DFT results

Crystal & Space group & Theory & Result \\
\hline
Ge₂SSe & C2/m, monoclinic & MACE-MPA-0 (machine-learned potential) & volume of the conventional unit cell 343.9 Å³; number of formula units Z 4; volume per atom 21.49 Å³ \\
Ba₂Au₄GaGe₃ & P-4m2, tetragonal & PBEsol & unit cell volume 219.9 Å³; number of atoms in the cell 10 \\
LiLa2AuO2Se2 & P-4m2 & PBEsol & conventional cell volume (Z = 1) 149.0 Å³ \\
Al₅P₃As₂ & Cm, monoclinic & GFN1-xTB (tight binding) & unit cell volume 428.7 Å³; number of atoms in the cell 20; volume per atom 21.43 Å³ \\
CaTc₂Ge₂ & I4/mmm, tetragonal & r2SCAN & cell volume (10 atoms) 184.1 Å³; volume per atom 18.41 Å³ \\
Nb2Ni3Pt10 & C2/m & PBE & cell volume V (Z = 2) 450.0 Å³; volume per atom 15.00 Å³ \\
Al₃InN₄ & Cm, monoclinic & PBEsol & cell volume V (16 atoms) 186.1 Å³; volume per atom 11.63 Å³ \\
K₂SnSi₃O₉·H₂O & P2₁/c, monoclinic & r2SCAN & cell volume V 966.2 Å³; number of formula units Z 4 \\